DFT results

Calculations on the 119Sn Mössbauer spectrum of Na2MgSn2S6 in C2/m with DFT-r2SCAN yield a Sn isomer shift relative to CaSnO₃ or SnO₂ of 1.05 mm/s, a quadrupole splitting ΔEQ of Sn of -0.28 mm/s, an EFG Vzz (Sn) of 3.40 ×10²¹ V/m² and a tin electric field gradient (EFG) asymmetry parameter of 0.07.
Calculations on the 119Sn Mössbauer spectrum of MgGa6Sn2 in C2/m with DFT-r2SCAN yield a Sn isomer shift relative to CaSnO₃ or SnO₂ of 2.52 mm/s, a quadrupole splitting ΔEQ of Sn of 0.48 mm/s, an EFG Vzz (Sn) of -5.36 ×10²¹ V/m² and a tin electric field gradient (EFG) asymmetry parameter of 0.69.
Calculations on the 119Sn Mössbauer parameters of Mg₅Ni₆Sn in Cmmm, No. 65 with DFT-r2SCAN yield a Sn isomer shift relative to CaSnO₃ or SnO₂ of 1.34 mm/s, a quadrupole splitting ΔEQ of Sn of -0.06 mm/s, an EFG Vzz (Sn) of 0.77 ×10²¹ V/m² and a tin electric field gradient (EFG) asymmetry parameter of 0.05.
With DFT-r2SCAN, we obtain for the 119Sn Mössbauer parameters of Cr₂Ni₉Sn in P4/mmm, No. 123 a Sn isomer shift relative to CaSnO₃ or SnO₂ of 1.38 mm/s, a quadrupole splitting ΔEQ of Sn of -0.10 mm/s, an EFG Vzz (Sn) of 1.21 ×10²¹ V/m² and a tin electric field gradient (EFG) asymmetry parameter of 0.00.
Calculations on the 119Sn Mössbauer spectrum of Mg5In2Sn in I4/mmm with DFT-r2SCAN yield a Sn isomer shift relative to CaSnO₃ or SnO₂ of 2.06 mm/s, a quadrupole splitting ΔEQ of Sn of -0.29 mm/s, an EFG Vzz (Sn) of 3.51 ×10²¹ V/m² and a tin electric field gradient (EFG) asymmetry parameter of 0.00.
Calculations on the 119Sn Mössbauer spectrum of In5Sn in C2/m with DFT-r2SCAN yield a Sn isomer shift relative to CaSnO₃ or SnO₂ of 2.66 mm/s, a quadrupole splitting ΔEQ of Sn of 0.77 mm/s, an EFG Vzz (Sn) of -9.04 ×10²¹ V/m² and a tin electric field gradient (EFG) asymmetry parameter of 0.43.
With DFT-r2SCAN, we obtain for the 119Sn Mössbauer spectrum of La3Pd12Sn in P4/mmm a Sn isomer shift relative to CaSnO₃ or SnO₂ of 1.75 mm/s, a quadrupole splitting ΔEQ of Sn of 0.37 mm/s, an EFG Vzz (Sn) of -4.48 ×10²¹ V/m² and a tin electric field gradient (EFG) asymmetry parameter of 0.00.
Calculations on the 119Sn Mössbauer parameters of Cs₂SnBr₄Cl₂ in C2/m, No. 12 with r2SCAN+rVV10 yield a Sn isomer shift relative to CaSnO₃ or SnO₂ of 0.91 mm/s, a quadrupole splitting ΔEQ of Sn of -0.04 mm/s, an EFG Vzz (Sn) of 0.43 ×10²¹ V/m² and a tin electric field gradient (EFG) asymmetry parameter of 0.79.
With DFT-r2SCAN, we obtain for the 119Sn Mössbauer parameters of Ba₈SnGe₂ in C2/m, No. 12 a Sn isomer shift relative to CaSnO₃ or SnO₂ of 2.04 mm/s.
With DFT-r2SCAN, we obtain for the 119Sn Mössbauer parameters of ordered Ta₀.₅Nb₀.₅Sn₂ in I4/mcm, No. 140 a Sn isomer shift relative to CaSnO₃ or SnO₂ of 2.00 mm/s, a quadrupole splitting ΔEQ of Sn of 1.67 mm/s, an EFG Vzz (Sn) of -20.0 ×10²¹ V/m² and a tin electric field gradient (EFG) asymmetry parameter of 0.20.
With DFT-r2SCAN, we obtain for the 119Sn Mössbauer parameters of Sr₃In₂Sn₂ in C2/m, No. 12 a Sn isomer shift relative to CaSnO₃ or SnO₂ of 2.05 mm/s, a quadrupole splitting ΔEQ of Sn of -1.38 mm/s, an EFG Vzz (Sn) of 15.4 ×10²¹ V/m² and a tin electric field gradient (EFG) asymmetry parameter of 0.68.
Calculations on the 119Sn Mössbauer parameters of Ba₂GaSn₆ in Fm3̄m, No. 225 with DFT-r2SCAN yield a Sn isomer shift relative to CaSnO₃ or SnO₂ of 2.47 mm/s, a quadrupole splitting ΔEQ of Sn of -0.27 mm/s, an EFG Vzz (Sn) of 3.29 ×10²¹ V/m² and a tin electric field gradient (EFG) asymmetry parameter of 0.00.
Calculations on the 119Sn Mössbauer spectrum of Ba4SnSb in I41/amd with DFT-r2SCAN yield a Sn isomer shift relative to CaSnO₃ or SnO₂ of 1.88 mm/s and a quadrupole splitting ΔEQ of Sn of -0.02 mm/s.
With r2SCAN+rVV10, we obtain for the 119Sn Mössbauer parameters of AgSn₂Bi in P4/mmm, No. 123 a Sn isomer shift relative to CaSnO₃ or SnO₂ of 2.85 mm/s, a quadrupole splitting ΔEQ of Sn of -0.08 mm/s, an EFG Vzz (Sn) of 1.01 ×10²¹ V/m² and a tin electric field gradient (EFG) asymmetry parameter of 0.00.
With DFT-r2SCAN, we obtain for the 119Sn Mössbauer spectrum of Na2SnH2F8 in C2/m a Sn isomer shift relative to CaSnO₃ or SnO₂ of -0.28 mm/s, a quadrupole splitting ΔEQ of Sn of -0.58 mm/s, an EFG Vzz (Sn) of 7.02 ×10²¹ V/m² and a tin electric field gradient (EFG) asymmetry parameter of 0.09.
With DFT-r2SCAN, we obtain for the 119Sn Mössbauer parameters of Zr₂Fe₃Sn in P6₃/mmc, No. 194 a Sn isomer shift relative to CaSnO₃ or SnO₂ of 1.45 mm/s, a quadrupole splitting ΔEQ of Sn of 0.18 mm/s, an EFG Vzz (Sn) of -2.19 ×10²¹ V/m² and a tin electric field gradient (EFG) asymmetry parameter of 0.00.
With DFT-r2SCAN, we obtain for the 119Sn Mössbauer spectrum of Ag2GaSn in P4/mmm a Sn isomer shift relative to CaSnO₃ or SnO₂ of 2.38 mm/s and a quadrupole splitting ΔEQ of Sn of 0.06 mm/s.
With DFT-r2SCAN, we obtain for the 119Sn Mössbauer parameters of Rb₂SrSnO₄ in I4̄, No. 82 a Sn isomer shift relative to CaSnO₃ or SnO₂ of 0.58 mm/s, a quadrupole splitting ΔEQ of Sn of -0.60 mm/s, an EFG Vzz (Sn) of 7.19 ×10²¹ V/m² and a tin electric field gradient (EFG) asymmetry parameter of 0.00.